Computed values

- Cu2MoO4 [P2/c, monoclinic], temperature: 900, bands: hse06, doping: 19: Boltzmann transport with scattering in proportion to the density of states (r²SCAN's bands fitted to HSE06's, with spin-orbit coupling) Seebeck coefficient with 10¹⁹ electrons per cm³ at 900 K, with scattering in proportion to the density of states -592 μV/K, Seebeck coefficient with 10¹⁹ holes per cm³ at 900 K, with scattering in proportion to the density of states 618 μV/K